DFT results

Mg4MnO5 (C2/m) was studied in r²SCAN+U, where its modulus of rigidity (G) equals 116 GPa, its Young's modulus of elasticity equals 282 GPa, its Poisson's ratio ν equals 0.21, its density equals 3.99 g/cm^3, its incompressibility K equals 165 GPa and its universal anisotropy index A^U equals 0.17.

Within DFT (r2SCAN), mercury chromite (Fd-3m) is found to have a modulus of rigidity (G) of 51 GPa and a Young's modulus of elasticity of 140 GPa.

Al2Zn2AgCa (P-3m1) was studied in DFT (r2SCAN), where its modulus of rigidity (G) equals 35.0 GPa, its Young's modulus of elasticity equals 88.7 GPa, its Poisson's ratio ν equals 0.27, its density equals 4.82 g/cm^3, its incompressibility K equals 60.0 GPa and its universal anisotropy index A^U equals 0.82.

Within DFT (r2SCAN), Sn2Ti5C3 (R-3m) is found to have a modulus of rigidity (G) of 114 GPa, a Young's modulus of elasticity of 277 GPa, a Poisson's ratio ν of 0.21, a density of 6.12 g/cm^3, an incompressibility K of 160 GPa and a universal anisotropy index A^U of 0.01.

Within DFT (r2SCAN), Sc3SiN (Cmcm) is found to have a modulus of rigidity (G) of 83.0 GPa, a Young's modulus of elasticity of 201 GPa, a Poisson's ratio ν of 0.21, a density of 3.58 g/cm^3, an incompressibility K of 114 GPa and a universal anisotropy index A^U of 0.20.

Within DFT (r2SCAN), FeVAs2 (Pmn21) is found to have a modulus of rigidity (G) of 83.9 GPa, a Young's modulus of elasticity of 206 GPa, a Poisson's ratio ν of 0.22, a density of 7.15 g/cm^3, an incompressibility K of 123 GPa and a universal anisotropy index A^U of 0.34.

Within DFT (r2SCAN), Ca4Li2Si4O13 (P-1) is found to have a modulus of rigidity (G) of 49.8 GPa, a Young's modulus of elasticity of 125 GPa, a Poisson's ratio ν of 0.26, a density of 2.90 g/cm^3, an incompressibility K of 84.9 GPa and a universal anisotropy index A^U of 0.33.

Within DFT (r2SCAN), CoPt12Sn3 (P4/mmm) is found to have a modulus of rigidity (G) of 70.0 GPa, a Young's modulus of elasticity of 190 GPa, a Poisson's ratio ν of 0.36, a density of 18 g/cm^3, an incompressibility K of 226 GPa and a universal anisotropy index A^U of 0.10.

Within DFT (r2SCAN), Ni4As3Se5 (R3) is found to have a modulus of rigidity (G) of 54.2 GPa, a Young's modulus of elasticity of 135 GPa, a Poisson's ratio ν of 0.25, a density of 6.96 g/cm^3, an incompressibility K of 89.8 GPa and a universal anisotropy index A^U of 0.04.

Rh4FeZrMg2 (P4/mmm) was studied in DFT (r2SCAN), where its modulus of rigidity (G) equals 82.1 GPa, its Young's modulus of elasticity equals 212 GPa, its Poisson's ratio ν equals 0.29, its density equals 8.42 g/cm^3, its incompressibility K equals 167 GPa and its universal anisotropy index A^U equals 0.02.

Within r²SCAN+rVV10, InBiSr2S5 (Cmc21) is found to have a modulus of rigidity (G) of 25.9 GPa, a Young's modulus of elasticity of 66.2 GPa, a Poisson's ratio ν of 0.28, a density of 4.88 g/cm^3, an incompressibility K of 48.9 GPa and a universal anisotropy index A^U of 0.53.

Within DFT (r2SCAN), LiBa4CuO10C2 (I-42m) is found to have a modulus of rigidity (G) of 37.0 GPa, a Young's modulus of elasticity of 95.7 GPa, a Poisson's ratio ν of 0.29, a density of 5.27 g/cm^3, an incompressibility K of 76.7 GPa and a universal anisotropy index A^U of 0.28.

La4Ba2Sb3N2 (I4/mmm) was studied in r²SCAN+rVV10, where its modulus of rigidity (G) equals 28.0 GPa, its Young's modulus of elasticity equals 71.8 GPa, its Poisson's ratio ν equals 0.28, its density equals 5.96 g/cm^3, its incompressibility K equals 53.9 GPa and its universal anisotropy index A^U equals 0.73.

Within DFT (r2SCAN), Zn3AuCa (I4mm) is found to have a modulus of rigidity (G) of 18.2 GPa, a Young's modulus of elasticity of 50.3 GPa, a Poisson's ratio ν of 0.38, a density of 7.51 g/cm^3, an incompressibility K of 68.6 GPa and a universal anisotropy index A^U of 1.2.

Within r²SCAN+U, Mo2O3F (Cmcm) is found to have a modulus of rigidity (G) of 68.3 GPa, a Young's modulus of elasticity of 184 GPa, a Poisson's ratio ν of 0.34, a density of 5.85 g/cm^3, an incompressibility K of 187 GPa and a universal anisotropy index A^U of 3.3.

Within DFT (r2SCAN), Sn6GaMg5 (Cmmm) is found to have a modulus of rigidity (G) of 9.4 GPa, a Young's modulus of elasticity of 26.5 GPa, a Poisson's ratio ν of 0.41, a density of 5.35 g/cm^3, an incompressibility K of 50.5 GPa and a universal anisotropy index A^U of 2.5.

Within DFT (r2SCAN), AlZrCu2 (P63/mmc) is found to have a modulus of rigidity (G) of 76.1 GPa, a Young's modulus of elasticity of 193 GPa, a Poisson's ratio ν of 0.27, a density of 6.67 g/cm^3, an incompressibility K of 139 GPa and a universal anisotropy index A^U of 0.01.

Mo2Ca3O7 (Cc) was studied in r²SCAN+U+rVV10, where its modulus of rigidity (G) equals 67 GPa and its Young's modulus of elasticity equals 177 GPa.

PbPdPr (P-62m) was studied in DFT (r2SCAN), where its modulus of rigidity (G) equals 36.4 GPa, its Young's modulus of elasticity equals 95.5 GPa, its Poisson's ratio ν equals 0.31, its density equals 10.3 g/cm^3, its incompressibility K equals 84.5 GPa and its universal anisotropy index A^U equals 0.27.

Ir6WTa (P-6m2) was studied in DFT (r2SCAN), where its modulus of rigidity (G) equals 210 GPa, its Young's modulus of elasticity equals 528 GPa, its Poisson's ratio ν equals 0.26, its density equals 21.6 g/cm^3, its incompressibility K equals 366 GPa and its universal anisotropy index A^U equals 0.07.

Within DFT (r2SCAN), ScGd3O6 (R-3) is found to have a modulus of rigidity (G) of 61.6 GPa, a Young's modulus of elasticity of 162 GPa, a Poisson's ratio ν of 0.32, a density of 6.93 g/cm^3, an incompressibility K of 149 GPa and a universal anisotropy index A^U of 0.31.

Ag5MgSc4 (P4/mmm) was studied in DFT (r2SCAN), where its modulus of rigidity (G) equals 33.6 GPa, its Young's modulus of elasticity equals 88.8 GPa, its Poisson's ratio ν equals 0.32, its density equals 6.30 g/cm^3, its incompressibility K equals 83.7 GPa and its universal anisotropy index A^U equals 1.2.

Ni2BaS3 (P41212) was studied in DFT (r2SCAN), where its modulus of rigidity (G) equals 12.1 GPa, its Young's modulus of elasticity equals 33.9 GPa, its Poisson's ratio ν equals 0.40, its density equals 4.62 g/cm^3, its incompressibility K equals 58.5 GPa and its universal anisotropy index A^U equals 2.1.

W2Rb3Cl9 (P63/mmc) was studied in r²SCAN+U+rVV10, where its modulus of rigidity (G) equals 8.4 GPa, its Young's modulus of elasticity equals 21.9 GPa, its Poisson's ratio ν equals 0.30, its density equals 4.14 g/cm^3, its incompressibility K equals 18.1 GPa and its universal anisotropy index A^U equals 0.89.

NbTaCu6Te8 (P-4m2) was studied in DFT (r2SCAN), where its modulus of rigidity (G) equals 23 GPa and its Young's modulus of elasticity equals 57 GPa.

Within DFT (r2SCAN), Pr3Pt8Pb (R3m) is found to have a modulus of rigidity (G) of 56 GPa and a Young's modulus of elasticity of 150 GPa.

Within DFT (r2SCAN), Ag2Au6Zn3 (C2/m) is found to have a modulus of rigidity (G) of 21.7 GPa, a Young's modulus of elasticity of 61.7 GPa, a Poisson's ratio ν of 0.42, a density of 14.6 g/cm^3, an incompressibility K of 130 GPa and a universal anisotropy index A^U of 8.4.

Within DFT (r2SCAN), Sc6As3P2Se (C2/m) is found to have a modulus of rigidity (G) of 66.5 GPa, a Young's modulus of elasticity of 162 GPa, a Poisson's ratio ν of 0.22, a density of 4.42 g/cm^3, an incompressibility K of 95.3 GPa and a universal anisotropy index A^U of 0.29.

Within DFT (r2SCAN), W2CuNdO8 (P-1) is found to have a modulus of rigidity (G) of 42.1 GPa, a Young's modulus of elasticity of 109 GPa, a Poisson's ratio ν of 0.30, a density of 7.16 g/cm^3, an incompressibility K of 79.6 GPa and a universal anisotropy index A^U of 1.9.

Within DFT (r2SCAN), Ta4Ba3O12 (P4/mmm) is found to have a modulus of rigidity (G) of 110 GPa and a Young's modulus of elasticity of 281 GPa.

Nb3ZrO6 (R-3) was studied in DFT (r2SCAN), where its modulus of rigidity (G) equals 65.3 GPa, its Young's modulus of elasticity equals 171 GPa, its Poisson's ratio ν equals 0.31, its density equals 5.50 g/cm^3, its incompressibility K equals 147 GPa and its universal anisotropy index A^U equals 0.82.

ZnCr4GeC2 (P-6m2) was studied in DFT (r2SCAN), where its modulus of rigidity (G) equals 78.3 GPa, its Young's modulus of elasticity equals 193 GPa, its Poisson's ratio ν equals 0.23, its density equals 6.40 g/cm^3, its incompressibility K equals 119 GPa and its universal anisotropy index A^U equals 0.08.